ordered TiGe0.125Si0.875 (P-1, no. 2) | OFR2 | density 4.59 g/cm³ | states at Fermi level 0.25 per eV per atom
YAlC (Cmcm, no. 63), (130)-oriented surface | DFT-r2SCAN | work function 2.8 eV
Tl2PdCl6 (Fm-3m, no. 225) | r2SCAN+rVV10 | rms displacement along one axis at 0 K (Tl) 0.048 Å | rms displacement along one axis at 0 K (Pd) 0.038 Å | rms displacement along one axis at 0 K (Cl) 0.063 Å
Sc2Mn2Ge2C (C2/m, no. 12) | DFT-r2SCAN | states at the Fermi level per eV per atom of its element (Sc 3d) 0.44 | states at the Fermi level per eV per atom of its element (Mn 3d) 0.73 | states at the Fermi level per eV per atom of its element (Ge 4s) 0.021 | states at the Fermi level per eV per atom of its element (Ge 4p) 0.18 | states at the Fermi level per eV per atom of its element (C 2p) 0.059
TiTaS4 (C2/m) | r2SCAN+rVV10 | plasma frequency 3.55 eV | rms Fermi velocity 5.05 ×10⁵ m/s | resistivity times mean free path 20.3 ×10⁻¹⁶ Ω m² | lowest plasma frequency 1.28 eV | highest plasma frequency 4.49 eV | resistivity times mean free path along best axis 13.0 ×10⁻¹⁶ Ω m²
Ba2YK5S6 (C2/m) | DFT-r2SCAN | lowest optical phonon at the zone centre (negative if imaginary) -55.24 cm⁻¹
ordered Si0.5Ge0.5 (Imm2, no. 44) | GFN1-xTB (tight binding) | lowest optical phonon at the zone centre (negative if imaginary) 81.94 cm⁻¹
Na2Nb2MoS6 (R32) | DFT-r2SCAN | r2SCAN gap without the coupling 1.16 eV
Cr3B2 (P4/mbm, no. 127) | DFT-r2SCAN | volume 9 Å³ per atom
KTe2F9 (P-1, no. 2) | r2SCAN+rVV10 | electrons per atom (filled shells, K 3p) 6.0 | band centre from the valence band top (filled shells, K 3p) -9.97 eV | electrons per atom (filled shells, Te 5s) 1.6 | band centre from the valence band top (filled shells, Te 5s) -7.40 eV | electrons per atom (filled shells, Te 5p) 1.5 | band centre from the valence band top (filled shells, Te 5p) -4.49 eV
Ag2MnI6 (Fm-3m) | DFT-r2SCAN | formation energy -0.2 eV per atom
ordered MgS0.5Se0.5 (Pmmn, no. 59), (100)-oriented surface, 3.8 Å thin film | HSE06@PBE | calculated band gap 2.9 eV
La4Zn2In (R-3m, no. 166), neutral interstitial O, supercell size: 28 atoms | DFT-PBEsol | largest shift of a host atom 1.088 Å
tetragonal AlInP2(112) [zincblende (110)] on a tetragonal AgInS2(110) substrate, coincidence cell 2 | DFT-HSE06 (remark: not checked against measurements) | valence offset (film less substrate) 0.28 eV | conduction offset (film less substrate) 1.01 eV
interstitial hydrogen impurity at the interface between Pd(001) and GaN(0001), 1.42×10¹⁴ atoms/cm² | DFT-HSE06 (remark: a lone dopant may differ; an idealized interface; the same calculation in r2SCAN failed its lab check on Si and Ge) | energy relative to the main interface site (as an interstitial, in the interior of GaN) 2.64 eV | energy relative to the main interface site (as an interstitial, in the interface) 0.00 eV | energy relative to the main interface site (as an interstitial, in the interior of Pd) 0.09 eV
TiW (P21/m, no. 11) | DFT-r2SCAN | resistivity times mean free path along worst axis 20.5 ×10⁻¹⁶ Ω m²
melt-quenched amorphous Al0.8Zr0.2O1.6 | r2SCAN+rVV10 (remark: a learned potential made the glass; this method failed its lab check; its conductivities tend to be low) | Allen-Feldman thermal conductivity (600 K) 1.63 W/(m K)
ordered Pt3Si0.5Ge1.5 (C2/m, no. 12) | DFT-PBEsol (remark: without LO-TO splitting) | highest zone-center phonon frequency 270 cm⁻¹
Cs3TlF6 (I4/mmm, no. 139) | DFT-r2SCAN (remark: has imaginary modes) | most imaginary phonon frequency -112 cm-1 | highest phonon frequency 482 cm-1
ZnRh2Se4 (Fd-3m, no. 227), electrons in the conduction band | HSE06 + SOC | highest power factor over relaxation time (with a coefficient of at least 100 microvolt per K, 300 K) 13 ×10¹⁰ W/(m K² s)
K2Na2F5 (C2/m) | DFT-r2SCAN | energy above hull 62 meV/atom | cohesive energy 3.50 eV/atom | density 2.59 g/cm³
WSi3C4 (Amm2, no. 38), biaxial ε_∥ = -4.5%, (001) plane | MACE-MPA-0 (machine-learned potential) | lowest optical phonon at the zone centre (negative if imaginary) 134.4 cm⁻¹
Ca(BrO3)2 (P-3) | r2SCAN+rVV10 | shear modulus 19 GPa | Young's modulus 48 GPa
Mn2CoRh9 (P4/mmm) | DFT-r2SCAN | log moment slope with log volume 0.89 | hydrostatic bulk modulus 226 GPa
YMg2Au2Ga2 (R-3m, no. 166) | DFT-r2SCAN (remark: metallic, and in good metals electrons carry most of the heat) | bulk over shear modulus 2.24 | longitudinal sound speed 4.00 km/s | transverse sound speed 2.11 km/s | mean sound speed 2.36 km/s | Debye temperature 259 K | minimum lattice thermal conductivity 0.62 W/(m K)
Cd2GeSiP4 (I-4, no. 82) | r2SCAN + SOC | undoped Seebeck coefficient with scattering by density of states (900 K) -225 μV/K
La3Al4Ge4 (C2/m, no. 12) | DFT-r2SCAN | wavelength (dip in reflectance) 500 nm | reflectance (dip in reflectance) 48 %
YbFe2Si2 (I4/mmm, no. 139) | DFT-r2SCAN | plasma frequency 3.28 eV | rms Fermi velocity 2.77 ×10⁵ m/s | resistivity times mean free path 13.6 ×10⁻¹⁶ Ω m² | lowest plasma frequency 3.01 eV | highest plasma frequency 3.42 eV | resistivity times mean free path along best axis 12.9 ×10⁻¹⁶ Ω m²
monoclinic HfO2 (P21/c), La on Hf's site next to La on Hf's site | PBE0 (remark: the host may rearrange around La_Hf–La_Hf(0)) | transition level above valence band (0/-2) 1.57 eV
HfSbH (P-6m2, no. 187) | DFT-r2SCAN | electron density of states mass 0.68 m_e | effective density of conduction states at 300 K 1.4e+19 per cm³ | distance to the next conduction band 0.00 eV | hole mass 0.030 m_e | hole density of states mass 0.065 m_e | effective density of valence states at 300 K 4.1e+17 per cm³
Cr2NiRh (P4/mmm) | DFT-r2SCAN | quadrupole coupling size (Ni) 2.14 MHz | highest NQR line (Ni) 1.07 MHz | field gradient Vzz (Rh) 0.62 ×10²¹ V/m² | field gradient's asymmetry (Rh) 0.00
Cu2InGaTe4 (I-42m, no. 121) | r2SCAN+rVV10 | isochoric specific heat at 298 K 0.234 J/(g K)